Ba₃Ti₂O₇ [I4/mmm, #139]; r2SCAN+D3(BJ)-ATM; formation energy: -3.38 eV per atom
Cr₂ZrSbO₈ [Cmmm, #65]; r2SCAN+U; formation energy: -2.39 eV per atom
YbPS₄ [I4₁/acd, #142]; r²SCAN; formation energy: -1.05 eV per atom
CuBr2·4H2O [P21/c]; r2SCAN+rVV10; formation energy: -0.95 eV per atom [measured: CuBr2(H2O)4 (phase not stated): formation enthalpy -1325 kJ/mol]